First-principles data

DFT-PBEsol predicts that CaGeO3 perovskite in Pnma, #62 has an elastic constant C33 of 316 GPa, an elastic constant C44 of 118 GPa and an elastic constant C66 of 136 GPa.